First-principles data

When Y3AgIn5 in P31m, #157 is calculated with r2SCAN, the unit-cell parameter a is 7.538 angstrom and the c-axis length is 4.513 angstrom.